Calculated properties

r2SCAN run on cubic LuUOs4 (space group F-43m) finished: highest magnetic moment on any atom = 1.68 μB, magnetisation μ0M = 0.00 T, abs((N_↑ − N_↓)/(N_↑ + N_↓)) at EF = 0.00 %, energy of the lowest non-ferromagnetic order relative to the ferromagnetic state = -56 meV per magnetic atom
r2SCAN+rVV10 run on trigonal CsScSnI6 (space group P312) finished: CBM effective mass = 21.00 m_0
PBEsol run on AuCo2InSn4 (space group P-3m1) (remark: without LO-TO splitting) finished: ω_max(Γ) = 222 1/cm
r2SCAN run on RbLiGeF6 (space group P312) (remark: doubtful) finished: reciprocal of the direction-averaged inverse hole effective mass = 7.917 m_0
r2SCAN+rVV10 run on amorphous Zr31Ti28Al26Hf15 oxide (remark: a learned potential made the glass; this method failed its lab check; its conductivities tend to be low) finished: Allen-Feldman thermal conductivity at 100 K = 0.444 W/(m·K), Allen-Feldman thermal conductivity at 150 K = 0.660 W/(m·K), Allen-Feldman thermal conductivity at 200 K = 0.824 W/(m·K), Allen-Feldman thermal conductivity at 250 K = 0.944 W/(m·K), Allen-Feldman thermal conductivity at 400 K = 1.14 W/(m·K), Allen-Feldman thermal conductivity at 500 K = 1.20 W/(m·K)
r2SCAN with HSE06 band edges run on tetragonal BaGe2P2 (space group P42mc), O_P finished: (-/+) level relative to the valence band maximum = 0.90 eV, (-/+) level's depth below the conduction band minimum = 0.36 eV
r2SCAN run on trigonal La3Ga5TaO14 (11-21) surface (space group P321), O-terminated, with GaO2 beneath and, on the other side, terminated by 2 O, with O beneath finished: average surface energy of the two slab faces = 0.73 J/m², mean tensile surface stress averaged over in-plane directions = 1.8 N/m
PBEsol run on orthorhombic KAlO2 (space group Pbca), +0.8% biaxial strain parallel to (001) finished: CBM effective mass = 0.42 m_0